First-principles data

DFT (r2SCAN) gives a (010) slab of ScAlGe (Cmcm) (terminated by half a layer of Al, with Ge beneath) a work function of 4.23 eV. r²SCAN+rVV10 predicts that 1T-PdTe2 (0001) on L21 Co2FeAl (111) has a work of separation of 3.24 J/m², a shortest distance across of 2.55 Å and a contact potential of 0.821 eV. DFT (r2SCAN) predicts that BaPd2Ge2 (I4/mmm) has a resistivity times mean free path along worst axis of 26.0 ×10⁻¹⁶ Ω m². DFT (r2SCAN) predicts that a (10-11) slab of Li2BaMg2Si2 (R-3m) (Li-terminated, with Si beneath) has an outer atoms move out from slab middle (Li) of -0.08 Å. DFT (r2SCAN) gives Sc2PTe (P63/mmc) a mean Bader basin volume (Sc) of 11.3 Å³, a mean Bader basin volume (P) of 28.9 Å³ and a mean Bader basin volume (Te) of 35.7 Å³. hybrid DFT (HSE06) predicts that the 1s core orbital of oxygen in rock-salt CaO has a binding energy from the valence band top of 525.99 eV. DFT (r2SCAN) predicts that Sr2Cu3Zn (Fmmm) has an absorption of a small sphere in water (400 to 700 nm) of 28 μm²/μm³ and an absorption of a small sphere in water (700 to 1350 nm) of 8.6 μm²/μm³. DFT (r2SCAN) predicts that MnIr2 (C2/m) has a volume of 14.0 Å³ per atom. LAK predicts that TlGeTe3 (P21/m) has a calculated band gap of 0.00 eV. DFT (r2SCAN) predicts that CrRuP (Pnma) has a volume of 13.3 Å³ per atom. hybrid DFT (HSE06) gives MgCdS2 (I-42d) a calculated band gap of 3.22 eV. HSE06 + SOC predicts that holes in the valence band of Sn3As4 (P-43m) has a highest power factor over relaxation time (300 K) of 29 ×10¹⁰ W/(m K² s), a highest power factor over relaxation time (600 K) of 64 ×10¹⁰ W/(m K² s) and a highest power factor over relaxation time (900 K) of 100 ×10¹⁰ W/(m K² s).